DFT results

1T-ZrSe2 in P-3m1, at 600 K by r2SCAN+rVV10 => lattice thermal conductivity (a) 5.2 W/(m K), lattice thermal conductivity (b) 5.2 W/(m K), lattice thermal conductivity (c) 1.1 W/(m K)
Cs<sub>2</sub>PdH<sub>6</sub> (cesium palladium hydride) in #225 by DFT-r2SCAN => calculated band gap 3.75 eV
Sc<sub>4</sub>Mg<sub>5</sub>Ni<sub>2</sub> intermetallic in #10 by DFT-r2SCAN => bulk modulus 52 GPa
MgInGaSe4 in I-4, electrons by HSE06 with spin–orbit coupling => Seebeck coefficient at 900 K (doping 1e+18 per cm³) -440 μV/K, Seebeck coefficient at 900 K (doping 1e+19 per cm³) -247 μV/K, Seebeck coefficient at 900 K (doping 1e+20 per cm³) -94 μV/K
AgGaSi<sub>2</sub>As<sub>4</sub> in #7 by DFT-r2SCAN => density 4.96 g/cm³, energy above competing phases 50 meV/atom, cohesive energy 3.45 eV/atom
magnesium boron nitride in #123, -1% strain applied along the [001] axis by DFT-r2SCAN (remark: without LO-TO splitting) => top optical phonon 1787 cm-1
LaSc<sub>5</sub>In<sub>6</sub> intermetallic in #71 by DFT-r2SCAN => interband ε2 (0.5 eV) 30, interband ε2 (0.75 eV) 37, interband ε2 (1 eV) 45, interband ε2 (1.25 eV) 36, interband ε2 (1.5 eV) 30, interband ε2 (2 eV) 21
Li2CuNbS4 in I-4, (101) surface by DFT-r2SCAN => surface energy 0.37 J/m2
Ti<sub>7</sub>SiN<sub>8</sub> in #225 by DFT-r2SCAN => phonon energy below which half of the resistivity at 77 K lies 22 meV
NdNiB<sub>5</sub>O<sub>10</sub> (010) surface in #14, top layer a half-occupied layer of O, then 2 B (out of NiB<sub>2</sub>O<sub>2</sub>), O, BO (out of BO<sub>2</sub>), O (out of BO<sub>2</sub>), NiO<sub>2</sub> (out of NiB<sub>2</sub>O<sub>2</sub>), O, a half-occupied layer of O, NdB<sub>2</sub>, O, O, O, O, NdB<sub>2</sub>, 2 O, O, NiB<sub>2</sub>O<sub>2</sub>, O, BO<sub>2</sub> and BO<sub>2</sub> by r2SCAN+U (remark: 4f moments left out) => moment within spheres of topmost atoms (Ni) 1.66 μB
α-tin(II) sulfide in #62 by r2SCAN+rVV10 (remark: without LO-TO splitting) => top optical phonon 292 cm-1
C14H13N3O in P21 by r2SCAN+rVV10 => distance to the next valence band 0.13 eV